DFT results

the elemental antimony(0001) surface (space group R-3m, rhombohedral) was studied in r²SCAN+D4, where its surface energy equals 0.16 J m-2. the CaLa$_{2}$PtO$_{6}$(111) surface (space group P2$_{1}$/c, monoclinic) was studied in r²SCAN+rVV10, where its surface energy equals 1.50 J m-2. Within r²SCAN+D4, the bismuth tellurium iodide(01-13) surface (space group P3m1, trigonal) (remark: may be polar) is found to have a surface energy of 0.29 J m-2. the Ti$_{2}$Pb(10-12) surface (space group P6$_{3}$/mmc, hexagonal) was studied in r²SCAN, where its surface energy equals 1.15 J m-2. the Zn(IO$_{3}$)$_{2}$·H$_{2}$O(100) surface (space group P2$_{1}$/c, monoclinic) was studied in r²SCAN (remark: perhaps lowered by a distortion), where its surface energy equals 0.31 J m-2. the ZnIrF$_{6}$(2-1-16) surface (space group R-3, rhombohedral) was studied in r²SCAN, where its surface energy equals 0.50 J m-2. Within r²SCAN, the (100) surface of Ta3Ru4Cu (space group Im-3m) is found to have a surface energy of 2.89 J m-2. the lithium indium ditelluride(011) surface (space group Pna2$_{1}$, orthorhombic) was studied in r²SCAN, where its surface energy equals 0.35 J m-2. Within DFT-LDA, the CaAgGe$_{2}$(001) surface (space group Pnma, orthorhombic) (11.1 Å film) (remark: doubtful: it includes the strain energy of another functional's geometry) is found to have a surface energy of 0.64 J m-2. Within r²SCAN, the MnFe(011) surface (space group Pmmn, orthorhombic) is found to have a surface energy of 2.05 J m-2. The (11-20) surface of MgCdHg2Te4 (space group R3m) (4.6 Å film) was studied in PET-OMat-S+D3(BJ) (machine-learned potential), where its surface energy equals 0.30 J m-2. Within r²SCAN+rVV10, the Pb$_{7}$ZnTi$_{12}$O$_{32}$(001) surface (space group Cm, monoclinic) is found to have a surface energy of 0.30 J m-2.